With r²SCAN, we obtain for the point defect v_Y[0] in YAl₃O₆ (C2/c) (μ_Y at the Y-rich limit) a defect formation energy of 14.7 eV.
Calculations on Re₂NS₂Cl₁₁ (C2/c) with HSE yield a theoretical bandgap of 2.1 eV.